First-principles data

According to DFT (PBEsol), PtAu2Ga3 (C2) has a unit cell volume of 210.6 Å³, a number of formula units Z of 2 and a volume per atom of 17.55 Å³. According to r²SCAN+U, CdFeF₄ (#13) has a unit cell volume (Z = 2) of 150.1 Å³. At the r²SCAN+U level, CuMg₂₄Ni₇O₃₂ (#123) shows a unit cell volume (Z = 1) of 591.4 Å³. According to r2SCAN meta-GGA, MoP (P-6m2) has a unit cell volume (2 atoms) of 28.85 Å³ and a volume per atom of 14.42 Å³. According to SOGGA11, PdNi₃Au₃In₃ (#156) has a unit cell volume of 181.2 Å³, a number of atoms in the cell of 10 and a volume per atom of 18.12 Å³. According to DFT (PBEsol), HfZr2N3 (P-3m1) has a unit cell volume (6 atoms) of 69.90 Å³. At the r2SCAN meta-GGA level, AgLi₂PS₄ (#121) shows a unit cell volume (16 atoms) of 318.2 Å³. At the DFT (PBEsol) level, iron pyrite (FeS₂) shows a unit cell volume of 151.3 Å³, a number of atoms in the cell of 12 and a volume per atom of 12.61 Å³. At the r²SCAN+rVV10 level, SO₂ (#41) shows a unit cell volume (12 atoms) of 203.5 Å³. At the r2SCAN meta-GGA level, MgCdZn2S4 (I-42m) shows a unit cell volume (16 atoms) of 346.2 Å³. According to PET-MAD-S 1.6+D3(BJ) (machine-learned potential), Ba₂CaMoO₆ (#225) has a unit cell volume (40 atoms) of 583.0 Å³. According to PBEsol+U, BaSr₂CoSi₂O₈ (#164) has a unit cell volume (Z = 1) of 181.7 Å³.